Calculated properties

compound; symmetry; system; theory; remark; formation energy with the Fermi level at midgap [eV]
triclinic niobium selenide (Nb2Se9); P-1; sulfur substituting for selenium (S_Se), most favourable growth environment for this defect, position 2i, (x, y, z) = (0.08, 0.84, 0.17); r2SCAN+rVV10 with HSE06 band edges; further charges may be stable; 0.12
orthorhombic La3NbO4Se2F2; Pnma; oxygen monovacancy (V_O), 4c position, (x, y, z) = (0.28, 0.25, 0.4), growth chemical potentials minimizing the defect's E_form; r2SCAN with HSE06 band edges; "further charges may be stable; By its imaginary polar vibration the perfect crystal would distort at 0 K, and these numbers are for the undistorted form"; 1.24
monoclinic BiInTeS2; P21/m; nitrogen substituting for tellurium (N_Te), at the defect's most favorable μ limit; r2SCAN+rVV10 with HSE06 band edges; -; 3.07
monoclinic CaGa2O4; -; calcium monovacancy (V_Ca), lattice site 4e (-0.0, 0.21, 0.13), growth environment where the defect forms most readily; r2SCAN with HSE06 band edges; -; 2.98
orthorhombic AlSiP3; Pnma; arsenic substituting for phosphorus (As_P), 4c position, (x, y, z) = (0.11, 0.25, 0.09), growth chemical potentials minimizing the defect's E_form; r2SCAN with HSE06 band edges; -; 0.14
triclinic scandium sulfide (Sc2S3); P-1; interstitial scandium (Sc_i), at the defect's most favorable μ limit; r2SCAN with HSE06 band edges; further charges may be stable; -1.30
Li2HPO3·H2O; P21/c; interstitial H, in equilibrium with the phases into which the crystal would decompose; r2SCAN+rVV10 with HSE06 band edges; -; 0.89
tetragonal ordered Mg0.5Cd0.5Te; I-42d; hydrogen interstitial defect (H_i), at the defect's most favorable μ limit; r2SCAN+rVV10 with HSE06 band edges; -; 2.11
hexagonal strontium indium phosphide (SrIn2P2); P63/mmc; nitrogen substituting for phosphorus (N_P), at the defect's most favorable μ limit; r2SCAN+rVV10 with HSE06 band edges; -; 1.48
tetragonal zinc beryllium sulfide (Zn3BeS4); I-42m; nickel substituting for zinc (Ni_Zn), under growth conditions most conducive to the defect, on the 2a site at (0, 0, 0); r2SCAN with HSE06 band edges; -; 0.40
monoclinic ordered AgGaSe1.5S0.5; C2; gallium-on-silver antisite defect (Ga_Ag), at the defect's most favorable μ limit; r2SCAN with HSE06 band edges; further charges may be stable; 0.86
monoclinic ZnSiAsP; Cc; carbon substituting for phosphorus (C_P), at the defect's most favorable μ limit; r2SCAN with HSE06 band edges; -; 1.52
stannite Cu2CdSnS4; -; lithium substituting for cadmium (Li_Cd), at the defect's most favorable μ limit; r2SCAN with HSE06 band edges; -; 0.31
cubic Sc2O3; Ia-3; interstitial Na, in the growth that favours it most; r2SCAN with HSE06 band edges; further charges may be stable; 0.97
Bi3In5S12; C2/m; Bi vacancy, site 4i at 0.45 0 0.29, in the growth that favours it most; r2SCAN with HSE06 band edges; further charges may be stable; 1.02
pyrope (Mg3Al2Si3O12); -; beryllium substituting for aluminum (Be_Al), at the defect's most favorable μ limit; r2SCAN with HSE06 band edges; further charges may be stable; 1.54
orthorhombic CoSbS3; Pnma; cobalt monovacancy (V_Co), at the defect's most favorable μ limit; r2SCAN with HSE06 band edges; further charges may be stable; 1.54
monoclinic calcium aluminum oxide (CaAl4O7); C2/c; lanthanum substituting for calcium (La_Ca), at the defect's most favorable μ limit; r2SCAN with HSE06 band edges; further charges may be stable; -1.05
10H-ZnS; P63mc; Li on Zn's site, site 2b at 1/3 2/3 0.1, in the growth that favours it most; r2SCAN with HSE06 band edges; further charges may be stable; -0.17
Ba8In8O19; Cm; C on O's site, site 4b at 0.28 0.39 0.22, in the growth that favours it most; r2SCAN with HSE06 band edges; -; 3.83
cubic ordered ZnTe0.25Se0.75; P-43m; terbium substituting for zinc (Tb_Zn), at the defect's most favorable μ limit; r2SCAN+rVV10 with HSE06 band edges; -; 1.34
cubic ordered AlSb0.75As0.25; P-43m; antimony-on-arsenic antisite defect (Sb_As), at the defect's most favorable μ limit; r2SCAN+rVV10 with HSE06 band edges; Its formation energy is below zero at every Fermi level, so either the crystal takes up this defect in bulk, or a competing phase that would limit it isn't listed; -0.15
orthorhombic Na2UO2(P2O7); Pna21; oxygen monovacancy (V_O), under growth conditions most conducive to the defect, on the 4a site at (0.22, 0.53, 0.25); r2SCAN with HSE06 band edges; further charges may be stable; 0.86
tetragonal lithium scandium oxide (LiScO2); I41/amd; oxygen monovacancy (V_O), at the defect's most favorable μ limit; r2SCAN with HSE06 band edges; further charges may be stable; -1.08